Calculated properties

Calculations on MgAg2GeS4 (I-4) with GGA-PBEsol yield an elastic constant C13 of 57.15 GPa, an elastic constant C33 of 78.78 GPa, an elastic constant C44 of 21.97 GPa, a Poisson's ratio (Hill average) of 0.377, a longitudinal speed of sound in a polycrystal of 4.564 km/s and a transverse speed of sound in a polycrystal of 2.029 km/s. With r²SCAN+rVV10, we obtain for orthorhombic Rb3AcO3 (No. 74) a hole mass (along a) of 1.4 m_e, a hole mass (along b) of 1.9 m_e and a hole mass (along c) of 41 m_e. Calculations on AcNbVO6 (C2) with r²SCAN+U shifted to the HSE06 gap yield a refractive index at long wavelengths of 2.08, an electronic permittivity of 4.32, a refractive index at 589 nm of 2.14, a birefringence at long wavelengths of 0.168, a birefringence at 589 nm of 0.192 and a Abbe number of 24. With r²SCAN, we obtain for Sn2Pb11Si (R3m) a formation energy of 0.21 eV per atom. Calculations on orthorhombic LaMnS3 (No. 62) with r²SCAN (remark: has imaginary modes; may be too low, without LO-TO splitting) yield a highest phonon frequency of 371 cm-1. Calculations on rhombohedral Mn2Fe3V(PO4)6 (No. 146) with r²SCAN+U yield an effective density of valence states at 300 K of 5.1e+20 per cm³, a distance to the next valence band of its spin of 0.00 eV and a distance to the valence top of the other spin of 0.38 eV. Calculations on trigonal AgNiIrF6 (No. 163) (at T = 600 K) with r²SCAN+U yield a median speed (heat carriers along the best direction) of 1.3 km/s and a median lifetime (heat carriers along the best direction) of 2.3 ps. With r²SCAN, we obtain for 10H-zinc sulfide (at T = 300 K) a lattice thermal conductivity of 28 W/(m K), an isotopically pure lattice thermal conductivity of 31 W/(m K), a lattice thermal conductivity in 100 nm grains of 8.9 W/(m K), a lattice thermal diffusivity of 15 mm²/s, an isochoric heat capacity of 1.91 MJ/(m³ K) and a heat capacity weighted anharmonic linewidth percent of frequency of 1.8. In the lab, ZnS (phase not stated) shows a thermal conductivity of 27 W/(m K) (grade ZnS(m)). With r²SCAN, we obtain for hexagonal Ni6Si2B (No. 189) a resistivity times mean free path along worst axis of 15.7 ×10⁻¹⁶ Ω m². With r²SCAN, we obtain for cubic gallium nitride a density of 6.11 g/cm³, an energy above competing phases of 7 meV/atom and a cohesive energy of 4.46 eV/atom. As measured, GaN (F-43m) has a density of 6.095 g/cm³ (zincblende). As measured, GaN (wurtzite, P63mc) has a cohesive energy of 4.53 eV per atom. Calculations on orthorhombic Nb4Sn2C (No. 55) with r²SCAN yield a volume of 17.8 Å³ per atom. With r²SCAN, we obtain for tetragonal CrFe2Ir (No. 139) a field gradient Vzz (Cr) of 1.78 ×10²¹ V/m², a field gradient's asymmetry (Cr) of 0.00, a quadrupole coupling size (Cr) of 6.44 MHz, a highest NQR line (Cr) of 3.22 MHz, a field gradient Vzz (Fe) of 1.88 ×10²¹ V/m² and a field gradient's asymmetry (Fe) of 0.00. With r²SCAN, we obtain for cubic Y4RhAl (No. 216) a rms displacement along one axis at 0 K (Y) of 0.042 Å, a rms displacement along one axis at 0 K (Rh) of 0.042 Å and a rms displacement along one axis at 0 K (Al) of 0.059 Å. Calculations on amorphous Te0.59Ge0.36Sn0.05 with r²SCAN+rVV10 (remark: a learned potential made the glass) yield a density of 5.540 g/cm³, a Young's modulus of 24.828 GPa, a mean coordination of 2.828, a mean bond length of 2.737 Å and a formation energy of 0.026 eV/atom. Calculations on monoclinic Cu2MgMn4(PO4)6 (No. 5) with r²SCAN+U yield a nearest neighbours (P–O) of 1.50 Å, a nearest neighbours (Mn–O) of 1.86 Å, a nearest neighbours (Cu–O) of 1.91 Å and a nearest neighbours (Mg–O) of 1.99 Å. Calculations on Pt5Au (P-62m) with GGA-PBEsol yield a volume of 15.4 Å³ per atom. Calculations on a triclinic Er6CoBr10(010) slab (No. 2) (outermost layer Br, subsurface Br and Er) with r²SCAN+rVV10 yield an outer atoms move out from slab middle (Br) of 0.01 Å. Calculations on S on O's site next to Ti on Ga's site in beta-Ga2O3 (C2/m) with r²SCAN (remark: S_O–Ti_Ga(+5) may not be converged; S_O(+4) may not be converged; the host may rearrange around S_O(+4)) yield a binding energy (positive if they attract) (S_O(+4) + Ti_Ga(+1) → S_O–Ti_Ga(+5)) of -1.17 eV. With r²SCAN with HSE06 band edges, we obtain for silicon(111) with a platinum silicide overlayer, with Al segregated at the interface (remark: this method failed its lab check) an electron barrier of 0.65 eV and a hole barrier of 0.47 eV. Calculations on orthorhombic SiTeS (No. 24) with PET-OMAD-S (machine-learned potential) yield a shear modulus (Hill average) of 16.02 GPa, a Young's modulus (Hill average) of 38.27 GPa, a highest zone-centre vibration of the computed cell of 492.6 cm⁻¹, a Poisson's ratio (Hill average) of 0.194, a longitudinal speed of sound in a polycrystal of 3.328 km/s and a transverse speed of sound in a polycrystal of 2.050 km/s. With r²SCAN, we obtain for shandite-type Rh3Pb2S2 an absorption of a small sphere in water (400 to 700 nm) of 14 μm²/μm³ and an absorption of a small sphere in water (700 to 1350 nm) of 5.0 μm²/μm³. Calculations on electron transport in melilite-type Ca2ZnGe2O7 with r²SCAN with spin–orbit coupling yield a Seebeck coefficient at 900 K (doping 1e+18 per cm³) of -526 μV/K, a Seebeck coefficient at 900 K (doping 1e+19 per cm³) of -330 μV/K and a Seebeck coefficient at 900 K (doping 1e+20 per cm³) of -150 μV/K. Calculations on LaTiO2N (P1) with r²SCAN shifted to the HSE06 gap yield a refractive index at 589 nm (nearly perpendicular to the ab plane) of 2.86, a refractive index at 589 nm (at 25° from a) of 3.13 and a refractive index at 589 nm (at 26° from b) of 3.24. Calculations on hexagonal Ca2Rh12Si7 (No. 174) with r²SCAN yield a permittivity at 633 nm (ε1) of -1.1 and a permittivity at 633 nm (ε2) of 23. With r²SCAN, we obtain for Mo3Se4S2 (P3m1) a refractive indices for light polarised (across c) of 3.897 and a refractive indices for light polarised (along c) of 2.366. Calculations on Tl2Tb2HfSe6 (C2/m) with HSE (remark: 4f levels left out) yield a computed band gap of 1.68 eV. Calculations on KNbO3 (Amm2) with HSE06+BSE yield a binding energy of the lowest direct exciton of 0.472 eV, an energy of the lowest bright exciton of 4.040 eV and a refractive index at 589 nm with excitons of 2.309. When it is measured, the refractive index is 2.2 (single crystal, at 633 nm). With r²SCAN+rVV10 with HSE06 band edges, we obtain for trigonal magnesium iodide (0001) on a cubic indium phosphide (111)B substrate a valence offset (film less substrate) of -2.13 eV and a conduction offset (film less substrate) of 0.629 eV. Calculations on Fr2RbAsI6 (Fm-3m) with r²SCAN+rVV10 yield a field gradient Vzz (Fr) of 0.00 ×10²¹ V/m², a field gradient Vzz (Rb) of 0.00 ×10²¹ V/m², a field gradient Vzz (As) of 0.00 ×10²¹ V/m², a field gradient Vzz (I) of 44.8 ×10²¹ V/m², a field gradient's asymmetry (I) of 0.00 and a quadrupole coupling size (I) of 746 MHz. Calculations on tetragonal CrPt2Cu (No. 139) with r²SCAN yield a net magnetic moment of 0.00 μB per atom. Calculations on tetragonal La5Rh2Ga (No. 140) with r²SCAN yield an electrons per atom (filled shells, La 5d) of 2.1, a band centre from the Fermi level (filled shells, La 5d) of -1.76 eV, an electrons per atom (filled shells, La 4f) of 0.2, a band centre from the Fermi level (filled shells, La 4f) of -1.51 eV, an electrons per atom (filled shells, Rh 4d) of 8.3 and a band centre from the Fermi level (filled shells, Rh 4d) of -2.57 eV. Calculations on tetragonal Mg5Ga4Sn (No. 123) with r²SCAN yield an interband ε2 (0.5 eV) of 58, an interband ε2 (0.75 eV) of 25, an interband ε2 (1 eV) of 42, an interband ε2 (1.25 eV) of 14, an interband ε2 (1.5 eV) of 7.0 and an interband ε2 (2 eV) of 15.